Simulation summary

crystal	symmetry	method	result
Zr2Co3Si	R-3m, #166	r2SCAN	cell volume (hexagonal axes) 245.2 Å³; number of formula units Z 3; volume per atom 13.62 Å³
La6PtSe5	C2/m, #12	r2SCAN+rVV10	volume of the conventional unit cell (24 atoms) 677.0 Å³; volume per atom 28.21 Å³